Calculated properties

We ran r2SCAN+rVV10 on titanium nitride (100) grown on Rb2PtS2(011) (remark: this method failed a lab check: work of separation) and found that its W_sep is 0.483 J/m².
We ran PBEsol on Sc4Ru3Sn in No. 229 and found that its net magnetic moment μ is 0.00 μ_B/atom.
We ran r2SCAN+U+rVV10 on NH4CoPO4·H2O in Pmn21 and found that its number of 3p electrons per phosphorus atom in filled states is 1.1, its occupied P 3p band centre relative to the VBM is -5.82 eV, its number of 2p electrons per oxygen atom in filled states is 5.1 and its occupied O 2p band centre relative to the VBM is -3.99 eV.
We ran r2SCAN+D3(BJ) on TiVS4 in No. 10 (constrained to the HfVS4 lattice) and found that its lowest zone-centre optic mode frequency (negative when imaginary) is -57.60 cm⁻¹.
We ran r2SCAN on TiIrSi in No. 62 and found that its mean atomic volume is 14.5 Å³ per atom.
We ran r2SCAN+U with independent particles and r2SCAN+U's gap, at long wavelengths on La2FeGaO6 in No. 14 (gap: own, wavelength: 413, thickness: 200) and found that its static refractive index in the independent-particle approximation is 2.24 and its IPA birefringence Δn(0) in the static limit is 0.034.
When P43212 Cu2S(100) on F-43m GaAs(110) is calculated with r2SCAN+rVV10 with HSE06 band edges, the valence band step from GaAs to Cu2S is -0.237 eV and the conduction band step from GaAs to Cu2S is -0.226 eV.
When MgCoP4O12 in No. 15 is calculated with r2SCAN+U, the distance to the convex hull is 0.0 meV/atom and the density ρ is 3.11 g cm⁻³.
When the W(In) defect in a-O-In-Ga-Zn (14.3 at.% In, 14.3 at.% Ga and 14.3 at.% Zn, balance O) (site-averaged) is calculated with HSE06 (remark: this method missed its lab check; a learned potential made the glass), the vertical CTL (+2 → +3) vs. VBM is 1.11 eV, the vertical trap depth below the conduction band edge for q = +2 → +3 is 1.58 eV, the vertical CTL (+1 → +2) vs. VBM is 1.76 eV and the vertical trap depth below the conduction band edge for q = +1 → +2 is 0.89 eV.
When TiCuZnCd in No. 47 is calculated with PBEsol, the lowest zone-centre optic mode frequency (negative when imaginary) is 50.15 cm⁻¹.
We ran HSE06 + spin-orbit coupling on holes in orthorhombic antimony selenide and found that its Seebeck coefficient S at T = 900 K and doping concentration 1e+18 cm⁻³ is 691 μV/K, its Seebeck coefficient S at T = 900 K and doping concentration 1e+19 cm⁻³ is 510 μV/K, its Seebeck coefficient S at T = 900 K and doping concentration 1e+20 cm⁻³ is 314 μV/K and its Seebeck coefficient S at T = 900 K and doping concentration 1e+21 cm⁻³ is 141 μV/K.
When melilite-type strontium zinc silicate is calculated with r2SCAN shifted to the HSE06 gap, the n(E ⊥ c) at 589 nm is 1.66 and the refractive index for 589 nm light polarised parallel to the c-axis is 1.67.